With derived from AFQMC on cohesion (with the RPA's size correction), we obtain for Ge2 O6 Te1 (P31m) a correlation contribution to the cohesive energy of 2.42 eV per atom.